Simulation summary

compound	space group	method	remark	result
Tl2Pb2Se3	C2/m	HSE06	-	cell volume (Z = 2) 455.8 Å³
CdZn3TeSe3	#6	r²SCAN	-	unit cell volume 204.5 Å³; number of formula units Z 1
titanium vanadium oxide TiVO3	#161	r2SCAN+U	-	cell volume V (hexagonal axes, Z = 6) 312.0 Å³
Pb3Te2Br2	C2/m	MS1	-	unit-cell volume (14 atoms) 536.8 Å³; volume per atom 38.34 Å³
rhodium manganese nickel selenide RhMn2NiSe8	#12	r2SCAN+rVV10	not the ground state	cell volume (24 atoms) 475.6 Å³
V-Al-Zn compound V2AlZn5	#21	r²SCAN	-	unit-cell volume (Z = 2) 233.3 Å³
Ca-La-Pd compound CaLa2Pd3	#123	r²SCAN	-	cell volume V (6 atoms) 142.8 Å³
Y-Cu-Sn compound YCu2Sn2	#129	r²SCAN	-	unit cell volume (Z = 2) 202.5 Å³; volume per atom 20.25 Å³
silver manganese fluoride AgMnF4	#215	MACE-MPA-0 (machine-learned potential)	-	unit cell volume 110.2 Å³; number of formula units Z 1
MgSb2Po2I4	#156	HSE06+D3	-	unit cell volume 310.1 Å³; number of atoms in the cell 9
Ti3WO8	Immm	PET-OMat-S (machine-learned potential)	-	cell volume 266.8 Å³; number of atoms in the cell 24
Cs4BiVCl12	P-3m1	PBE	-	unit cell volume 622.3 Å³; number of formula units Z 1
titanium tantalum vanadium oxide Ti2TaVO8	#44	PBEsol	-	conventional cell volume 253.9 Å³; number of atoms in the cell 24
TeAsCl	#12	rev-vdW-DF2	-	cell volume V 320.9 Å³; number of formula units Z 4
radium gold fluoride RaAu2F6	#71	PET-MAD-S 1.6 (machine-learned potential)	-	unit cell volume 320.8 Å³; number of atoms in the cell 18
Fe-Mn compound FeMn3	#221	optB88-vdW	doubtful	unit-cell volume 42.23 Å³; number of formula units Z 1